When W2Al3 in I4/mmm is calculated with PBEsol, the DOS near E_F (about ±0.2 eV) is 0.486 states/eV per atom, the G_Hill is 65.71 GPa, the Young's modulus (Voigt–Reuss–Hill average) is 173.9 GPa, the C11 is 190.8 GPa, the C12 is 165.8 GPa and the C13 is 118.7 GPa.
When TaHfC2 in P-3m1 is calculated with r²SCAN, the DOS near E_F (about ±0.2 eV) is 0.257 states/eV per atom and the average Fermi velocity is 6.743 10⁵ m/s.
When ε-ZrH2 in I4/mmm, No. 139 is calculated with PBEsol, the DOS near E_F (about ±0.2 eV) is 0.193 states/eV per atom, the G_Hill is 36.99 GPa, the Young's modulus (Voigt–Reuss–Hill average) is 102.1 GPa, the C11 is 246.2 GPa, the C12 is 96.25 GPa and the C13 is 113.0 GPa.
We ran r²SCAN on rock-salt YS (at 1 GPa) and found that its DOS near E_F (about ±0.2 eV) is 0.434 states/eV per atom and its average Fermi velocity is 9.117 10⁵ m/s.